With r2SCAN, we obtain for Sr5Pd2Au in I4/mcm an electronic density of states N(EF) with SO coupling of 0.64 per eV per atom.

Calculations on Al on Ge's site in rutile GeO2 in P42/mnm with HSE06 yield an E(0/-) - E_VBM of 0.24 eV and an E_CBM - E(0/-) of 3.50 eV.

With r2SCAN, we obtain for orthorhombic Hf3N4O2Ti in Ibca a crystal density of 9.22 g/cm3, a formation energy with respect to competing phases of 83 meV/atom and an atomisation energy per atom of 7.24 eV/atom.

Calculations on monoclinic Ac2MoO6Y in P2_1/c with r2SCAN+U yield a ⟨V_Bader⟩(Y) of 11.8 Å³, a ⟨V_Bader⟩(Ac) of 21.4 Å³, a ⟨V_Bader⟩(Mo) of 12.3 Å³ and a ⟨V_Bader⟩(O) of 13.9 Å³.

Calculations on perovskite erbium manganite with r2SCAN+U yield a C44 of 79.0 GPa, a C55 of 82.8 GPa and a C66 of 103 GPa.

With PET-OMat-S (machine-learned potential), we obtain for rhombohedral Fe5V3 in R32 a lowest zone-center optical phonon frequency (negative if imaginary) of 141.6 cm^-1.

With r2SCAN, we obtain for orthorhombic Sc3Se2Sn in Immm a ħω_p (intraband, unscreened) of 3.69 eV, a minimum unscreened ħω_p over polarizations of 3.42 eV, a lowest plasmon energy of 17.33 eV, a percentage of solar radiation absorbed by an opaque slab of 56 %, a daylight transmission at 10 nm thickness of 35 % and an energy width ΔE of the hyperbolic window of 0.00 eV.

With r2SCAN+rVV10, we obtain for amorphous Ge20In20Te60 (remark: a learned potential made the glass) an optical relative permittivity ε_opt of 15.9 and a static dielectric constant ε0 of 29.2.

Calculations on the Sr vacancy in triclinic B4O11Sc2Sr2 in P-1 with r2SCAN with HSE06 band edges (remark: further charges may be stable) yield an E(-/2-) - E_VBM of 1.95 eV and an E_CBM - E(-/2-) of 4.52 eV.

Calculations on the triclinic HZO(001) [baddeleyite (001)]/cubic hafnium oxide (110) heterojunction with r2SCAN+rVV10 with HSE06 band edges yield a valence band step from HfO2 to HfZrO4 of -0.18 eV and a conduction band step from HfO2 to HfZrO4 of -0.24 eV.

Calculations on silicon(111) covered by titanium monosilicide, with segregated Pt with r2SCAN yield an interface energy per unit area of 0.91 J/m².

Calculations on Ba2Au5Ga in I4mm with r2SCAN yield a ħω_p (intraband, unscreened) of 4.12 eV, a minimum unscreened ħω_p over polarizations of 2.89 eV, a lowest plasmon energy of 8.31 eV, a localised surface plasmon Q factor (−ε1/ε2) for 633 nm light of 0.03, a percentage of solar radiation absorbed by an opaque slab of 42 % and a daylight transmission at 10 nm thickness of 31 %.

With r2SCAN, we obtain for hexagonal AsNiV in P-62m a V 3d contribution to N(EF) in states per eV per V atom of 1.49, a Ni 3d contribution to N(EF) in states per eV per Ni atom of 0.60, an As 4s contribution to N(EF) in states per eV per As atom of 0.023 and an As 4p contribution to N(EF) in states per eV per As atom of 0.22.

Calculations on rhombohedral Cd5Mg2S6Se in R3m with PET-OMat-S+D3(BJ) (machine-learned potential) (remark: without LO-TO splitting) yield a highest phonon wavenumber at q = 0 (without LO–TO splitting) of 381 cm^-1.

Calculations on Cu2SbTe2 in Pnma with r2SCAN yield a theoretical electronic band gap of 0.00 eV.

With r2SCAN+rVV10 with HSE06 band edges, we obtain for substitutional F on the Se site in monoclinic Ag2CdGeSe3Te in Cm (2a site at x = 0.85, y = 0, z = 0.71, growth conditions giving the lowest defect formation energy) (remark: further charges may be stable) an energy of defect formation with the Fermi level at the gap centre of 1.09 eV.

With r2SCAN, we obtain for orthorhombic Au2Mg8Pd in Immm a per-atom electron population of the occupied Pd(4d) states of 9.7, an EF-referenced center of mass of the occupied Pd 4d partial DOS of -3.16 eV, a per-atom electron population of the occupied Au(5d) states of 9.8 and an EF-referenced center of mass of the occupied Au 5d partial DOS of -5.29 eV.

With BEEF-vdW, we obtain for trigonal AsGeMo in P3_212 a V/N of 16.1 Å3/atom.

With r2SCAN, we obtain for rhombohedral Ir5Ni2Y2 in R-3m a 450 nm reflectance of 62 %, a 550 nm reflectance of 63 %, a 633 nm reflectance of 66 % and a 650 nm reflectance of 66 %.

Calculations on orthorhombic In5La6Mg in Cmmm with r2SCAN yield a per-atom electron population of the occupied In(5p) states of 2.0 and an EF-referenced center of mass of the occupied In 5p partial DOS of -1.38 eV.

Calculations on rhombohedral AlLaPd2 in R-3m with optB88-vdW yield a V/N of 21.2 Å3/atom.

With B3LYP, we obtain for Ni2TaAl in Fm-3m a ΔEf of -0.52 eV/atom.

With r2SCAN+rVV10, we obtain for amorphous Sb34Ge6Se60 (remark: a learned potential made the glass) a harmonic cV at 100 K of 0.201 J/(g K), a harmonic cV at 150 K of 0.232 J/(g K), a harmonic cV at 200 K of 0.246 J/(g K), a harmonic cV at 250 K of 0.254 J/(g K), a harmonic cV at 300 K of 0.258 J/(g K) and a harmonic cV at 400 K of 0.262 J/(g K).

Calculations on orthorhombic Ca2Se3Sr in Immm with r2SCAN+rVV10 yield a b-axis hole mass mh,b of 0.69 mₑ, a m*h,a of 0.81 mₑ and an effective hole mass along the crystallographic c axis of 0.82 mₑ.

Calculations on YSb2 in C2/m with r2SCAN+rVV10 yield an electronic density of states at the Fermi level N(EF) of 0.27 per eV per atom.

With r2SCAN with spin–orbit coupling, we obtain for monoclinic Ca4Cl2S3 in C2/m a hole-band spin splitting of 0.00 meV, a spin-splitting parameter α of the valence band of 0.00 eV Å, a spin-orbit-induced spin splitting in the conduction band of 0.00 meV and a coefficient α of the linear-in-k spin splitting in the conduction band of 0.00 eV Å.

Calculations on the tetragonal AlInAs2(112) [zincblende (110)]/tetragonal AlGaAs2(112) [zincblende (110)] heterojunction, lattice match 2 with HSE06 (remark: not checked against measurements) yield a valence band step from AlGaAs2 to AlInAs2 of 0.15 eV and a conduction band step from AlGaAs2 to AlInAs2 of -0.21 eV.

Calculations on cubic BiPtSc in F-43m with r2SCAN+rVV10 yield a light transmittance τv of a layer of thickness 200 nm under daylight illumination of 0.00 %, a localised surface plasmon Q factor (−ε1/ε2) for 555 nm light of 0.00, a reflectance (555 nm) of 49 % and a reflectance difference between polarizations at 555 nm of 0 points.

Calculations on the (110) surface of YB6 in Pm-3m (ending in half a plane of YB2 over 2 B) with r2SCAN yield a work function of 3.82 eV. Experiment gives YB6 (Pm-3m) a work function of 2.22 eV (thermionic emission).

With HSE06 with spin–orbit coupling, we obtain for a gallium nitride/In0.125Al0.25Ga0.625N heterostructure grown on In0.125Ga0.875N(0001) (remark: this method failed a lab check: barrier for holes) a valence band step from In0.125Al0.25Ga0.625N to GaN of 0.127 eV.

With r2SCAN, we obtain for monoclinic O5SbV in C2/c (T = 300 K) a CV of 2.06 MJ/(m³ K) and a cubic anharmonic force as a percentage of the harmonic force at classical thermal displacements of 15.

Calculations on tetragonal InTl4Y5 in P4/mmm with r2SCAN yield a V/N of 26.9 Å3/atom.